Calculated properties

| Compound | Space group | Theory | Result |
|---|---|---|---|
| BiLu₂SbS₆ | R3, rhombohedral | r2SCAN+D4 | unit cell volume (hexagonal axes, 30 atoms) 753.3 Å³; volume per atom 25.11 Å³ |
| rutile MoO2 | P42/mnm | DFT-r2SCAN | unit cell volume (6 atoms) 68.49 Å³ |
| Ni₂TiZrGe₂ | R3m, rhombohedral | vdW-DF3-opt2 | unit cell volume (hexagonal axes) 283.0 Å³; number of formula units Z 3 |
| Cr₃KO₈ | C2/m, monoclinic | DFT-HSE06 | unit cell volume (Z = 2) 368.6 Å³ |
| YLaS₃ | Cmcm, orthorhombic | r2SCAN+rVV10 | unit cell volume (20 atoms) 485.6 Å³ |
| LaSc2Ge3 | Cmcm | DFT-r2SCAN | unit cell volume 526.3 Å³; number of formula units Z 4; volume per atom 21.93 Å³ |
| Zn₂Ru₂NbHf₃ | I4mm, tetragonal | DFT-HSE06 | unit cell volume (Z = 2) 272.2 Å³ |
| Rh₄SrBaGe₂As₂ | Amm2, orthorhombic | PET-OMAD-S (machine-learned potential) | unit cell volume (20 atoms) 396.6 Å³ |
| Ru5GeSi4 | P4/mmm | SevenNet-l3i5 (machine-learned potential) | unit cell volume 129.9 Å³; number of formula units Z 1 |
| Mo₃V | P4/mmm, tetragonal | BLYP | unit cell volume (4 atoms) 63.27 Å³ |
| Zr3Al | Pm-3m | revPBE | unit cell volume 85.26 Å³; number of atoms in the cell 4 |
| InAu₂Zr₂ | P4₂/mnm, tetragonal | DFT-PBEsol | unit cell volume 396.7 Å³; number of formula units Z 4 |
| SnMgO₃ | Pnma, orthorhombic | DFT-r2SCAN | unit cell volume (20 atoms) 219.4 Å³ |
| AlOs₄ | I4/m, tetragonal | PET-OMat-S (machine-learned potential) | unit cell volume 143.7 Å³; number of atoms in the cell 10 |
| Hg₃CdSeTe₃ | P4/mmm, tetragonal | MACE-MPA-0 (machine-learned potential) | unit cell volume (8 atoms) 226.1 Å³ |
| ScLiF₄ | R3̄m, rhombohedral | DFT-PBE | unit cell volume (hexagonal axes) 206.5 Å³; number of atoms in the cell 18; volume per atom 11.47 Å³ |